Calculated properties

With PET-OMat-S (machine-learned potential), we obtain for Sc4As3N [No. 221] a cell volume V of 149.0 Å³, a number of atoms in the cell of 8 and a volume per atom of 18.63 Å³.
Calculations on K4NaMnO4 [No. 59] with PBE+U yield a cell volume V (20 atoms) of 391.0 Å³.
Calculations on Cs2AgInCl6 double perovskite [Fm-3m] with GGA-PBEsol yield a cell volume V of 1120 Å³ and a number of formula units Z of 4.
Calculations on In3N [No. 193] with r²SCAN yield a volume of the unit cell of 165.4 Å³ and a number of formula units Z of 2.
Calculations on K2AgAuI4 [Fmm2] with r2SCAN+rVV10 yield a cell volume V (Z = 4) of 1213 Å³.
With r2SCAN+U, we obtain for K2Cu2(SeO3)3 [P21/c] a unit cell volume (64 atoms) of 917.8 Å³.
With HSE, we obtain for IrGe [No. 198] a conventional cell volume (8 atoms) of 114.6 Å³.
With DFT-LDA, we obtain for Pb3CGe2 [No. 119] a unit cell volume (12 atoms) of 311.5 Å³ and a volume per atom of 25.96 Å³.